DFT results

- BaBiAgSSe₂ [Cmcm]: PET-OMAD-S+D3(BJ) (machine-learned potential) E_f -0.97 eV/atom
- Zr3PtPdNiGa3 [P-62m]: MACE-MPA-0 (machine-learned potential) E_f -0.80 eV/atom
- La-Y-In compound La₃YIn₁₂ [P4/mmm]: r2SCAN E_f -0.57 eV/atom
- CoSi (cobalt silicide) [Cmcm]: r2SCAN E_f -0.18 eV/atom [observed: CoSi (P213): formation enthalpy -100 kJ/mol (298 K)]
- Li₂CeAcTe₄ (lithium cerium actinium telluride) [P2/m]: r²SCAN+rVV10 E_f -1.54 eV/atom
- Zn7O6S [R3]: r2SCAN E_f -1.50 eV/atom
- BeHgZn2S4 [R3m]: vdW-DF2 (remark: doubtful: it includes the strain energy of another functional's geometry) E_f -0.69 eV/atom
- Pd4PtIn [Cmmm]: r2SCAN E_f -0.33 eV/atom
- MgHf₄N₅ (magnesium hafnium nitride) [I4/m]: r2SCAN E_f -1.86 eV/atom
- Ba₂RuH₆ (barium ruthenium hydride) [Fm3̄m]: r2SCAN E_f -0.67 eV/atom
- Na₃Ba₃AsP₂ [P6̄2m]: r²SCAN+rVV10 E_f -1.02 eV/atom
- NbAuLi [Cmme]: SevenNet-0 (machine-learned potential) (remark: doubtful: it relaxed to a cell whose proportions differ from the given one's by over 8%) E_f -0.32 eV/atom
- NbRuAl [P-6m2]: HSE06 E_f -0.38 eV/atom
- BaBr₂F₈ [I4̄]: r2SCAN E_f -1.86 eV/atom
- Y₂SeS₂ [P3̄m1]: r2SCAN E_f -2.27 eV/atom
- La2Pd3Zn4In [P-4m2]: r2SCAN E_f -0.62 eV/atom
- BiAuMo₂O₈ (bismuth gold molybdenum oxide) [C2/m]: r²SCAN+rVV10 E_f -1.68 eV/atom
- SnMo₆Te₆ (tin molybdenum telluride) [C2/m]: r²SCAN+rVV10 E_f -0.23 eV/atom
- Ca₃SbP [Pm3̄m]: r²SCAN+rVV10 E_f -1.17 eV/atom
- CsPa₂S₅ (cesium protactinium sulfide) [Immm]: r²SCAN+rVV10 E_f -1.87 eV/atom
- Sr3CoInO6 [R-3c]: r²SCAN+U E_f -2.48 eV/atom
- CaMn₄P₂ (calcium manganese phosphide) [Cmmm]: r2SCAN E_f -0.58 eV/atom
- BaSn2 [P-3m1]: HSE06+D3 E_f -0.74 eV/atom
- C₇H₅AlCl₂O₂ [P1̄]: r²SCAN+rVV10 E_f -0.65 eV/atom
- Ag-Sn compound Ag₃Sn₄ [C2/m]: r2SCAN E_f 0.11 eV/atom
- Y-Rh-Zn compound YRh₂Zn₃ [Cmcm]: r2SCAN E_f -0.55 eV/atom
- Ba₂LuUO₆ (barium lutetium uranium oxide) [Fm3̄m]: r²SCAN+U E_f -3.60 eV/atom
- Ba₂RhH₅ (barium rhodium hydride) [I4mm]: r2SCAN E_f -0.64 eV/atom
- β-K₂CrO₄: r²SCAN0 E_f -1.89 eV/atom [observed: formation enthalpy -1403.7 kJ/mol (298 K)]
- BaSr₂AsN [P4/mmm]: r²SCAN+rVV10 E_f -1.04 eV/atom
- Sr₂AuN (strontium gold nitride) [R3̄m]: PBEsol E_f -0.62 eV/atom
- Sc₅NCl₈ [C2/m]: r2SCAN E_f -2.24 eV/atom